First-principles data

| Crystal | Symmetry | Method | Result |
|---|---|---|---|
| Zr2Ge | P4/nmm | DFT-HSE06 | volume of the unit cell (6 atoms) 120.2 Å³ |
| Cu4LaSb3O4S2Se2 | I4mm | DFT-HSE06 | volume of the unit cell 517.3 Å³; number of atoms in the cell 32 |
| Sc4Zn2Ga5 | P2/m | DFT-r2SCAN | volume of the unit cell 197.1 Å³; number of formula units Z 1 |
| Li3YIn4 | Im-3m | r²SCAN+rVV10 | volume of the unit cell 352.2 Å³; number of atoms in the cell 16; volume per atom 22.01 Å³ |